Calculated properties

NbMnC in P4/nmm, double counting: fixed, bands: pbesol, kelvin: 600 / PBEsol+DMFT at 600 K with a fixed double counting, paramagnetic / paramagnetic DMFT band gap: 0.0 eV / m*/m$_{band}$ (DMFT): 3.51 / DMFT Sommerfeld coefficient per mole of formula units: 35.4 mJ/(mol K²) / DMFT long-time local moment along one axis in the paramagnetic state, maximum over sites: 1.53 Bohr magnetons / largest DMFT instantaneous on-site magnetic moment (z component): 2.44 Bohr magnetons